DFT results

BeSnPSb in Cc by PET-OMAD-S (machine-learned potential) -> lowest zone-center optical phonon frequency (negative if imaginary) 63.46 1/cm
CePa4N5 in R-3m by r²SCAN -> net magnetization 0.00 Bohr magnetons per atom
NaBi5Ta4O18 in #8 by G0W0 with spin-orbit coupling -> calculated energy band gap 4.29 eV
Ti2FeNi in P4/mmm by r²SCAN -> electric field gradient Vzz at Ni 0.34 ×10²¹ V/m², asymmetry parameter of the electric field gradient at Ni 0.00, magnitude of the Ni quadrupole coupling constant 1.33 MHz, highest-frequency Ni NQR line 0.663 MHz
Ta3Nb3Pt2 in #25 by HSE -> heat of formation -0.51 eV per atom
La4AuAl in #11 by r²SCAN -> calculated Eg^SOC 0.00 eV
Sc2PtSn, (110) film, about 9 Å thick (on the ordered crystal's own axes), with Zr for the outermost Sc by GGA-PBEsol -> E_vac − EF 3.94 eV
Pd4Au3Bi in #139 by r²SCAN -> ε2 at 0.5 eV excluding the intraband (Drude) term 60, ε2 at 0.75 eV excluding the intraband (Drude) term 55, ε2 at 1 eV excluding the intraband (Drude) term 39, ε2 at 1.25 eV excluding the intraband (Drude) term 30, ε2 at 1.5 eV excluding the intraband (Drude) term 24, ε2 at 2 eV excluding the intraband (Drude) term 19
BaInO in #123 by r²SCAN -> bulk modulus B 57 GPa
(10-10)-oriented NbMnSi surface in #189, terminated by Nb over Si by r²SCAN -> E_surf 2.75 J/m²
η-Zr4Pd2O by r²SCAN (remark: the magnetic order is undecided) -> maximum local moment m_max 0.10 Bohr magnetons, μ0M 0.08 T, abs((N_↑ − N_↓)/(N_↑ + N_↓)) at EF 44 %, ferromagnetic stabilization energy relative to the lowest competing magnetic order 1 meV per magnetic atom
L12 NiPt3 by HSE12s (remark: doubtful) -> lowest zone-center optical phonon frequency (negative if imaginary) 118.3 1/cm
SnNb2O6 (tin niobate) in #146 by r²SCAN -> density ρ 5.31 g/cm^3
CaCoAs2O7 in P21/c by HSE -> optical permittivity ε_opt 3.08, index of refraction 1.75, Δn 0.029, optical reflectivity at photon energies below Eg 0.075, electronic part of the polarisability (αel) 14.1 Å³ per formula unit
B5P2As2Sb in #160 by GGA-PBEsol -> lowest zone-center optical phonon frequency (negative if imaginary) 85.02 1/cm, ε∞ (isotropic average) 10.10, static refractive index n(0) averaged over directions 3.178
I23 Bi12GeO20(100) on P21 HfZrO4(001) [ferroelectric hafnia (100)] by r²SCAN+rVV10 with HSE06 band edges -> valence band offset of Bi12GeO20 with respect to HfZrO4 0.739 eV, conduction band offset of Bi12GeO20 with respect to HfZrO4 -1.61 eV
Sr2LaAlGe2O9 in #15 by r²SCAN -> mean atomic volume 15.7 Å³/atom
Zr2RuZn in #123 by r²SCAN -> g(EF) 0.33 per eV per atom
Sr2Sb2O2Te3 in C2/m by HSE06 + SOC -> intrinsic charge-carrier density (ni, 300 K) 4.7e+14 cm^-3, intrinsic charge-carrier density (ni, 600 K) 2.4e+17 cm^-3, intrinsic charge-carrier density (ni, 900 K) 2.7e+18 cm^-3
amorphous Cu0.57W0.34P0.09 by r²SCAN (remark: a learned potential made the glass) -> density ρ 12.515 g/cm^3, mean coordination number 12.073, average bond length 2.656 Å, ΔEf 0.222 eV per atom
MnB2 (manganese diboride) in #59 by r²SCAN -> largest magnetic moment from the spin density integrated over an atomic sphere 1.11 Bohr magnetons; vs experiment: MnB2 (P6/mmm): ordered moment = 2.6 μB (for Mn, 77 K)
PbV2O6 in P-31m, on the lattice of CaV2O6 by r²SCAN -> mean nearest-neighbor separation 1.918 Å, avg. NN distance at the Pb site (6 neighbors) 2.423 Å
FePd3Al4 in P4/mmm by r²SCAN -> electric field gradient Vzz at Fe 2.43 ×10²¹ V/m², asymmetry parameter of the electric field gradient at Fe 0.00
Ca3Ge2As4 in #14, free holes by r²SCAN + SOC (remark: The undoped crystal's own electrons and holes change the coefficient by 10 μV/K or more up to 10¹⁸ per cm³ at 900 K, and the second set's often at heavier doping and lower temperature too. Those values hang on the gap, and on giving electrons and holes the same relaxation time. r2SCAN usually makes a gap too narrow. In the DFT code and without spin-orbit coupling, HSE06 gives these bands a gap of 1.22 eV) -> Seebeck coefficient at 300 K and a carrier concentration of 1e+18 cm⁻³ 426 μV/K, Seebeck coefficient at 300 K and a carrier concentration of 1e+19 cm⁻³ 233 μV/K, Seebeck coefficient at 300 K and a carrier concentration of 1e+20 cm⁻³ 77 μV/K, Seebeck coefficient at 300 K and a carrier concentration of 1e+21 cm⁻³ 39 μV/K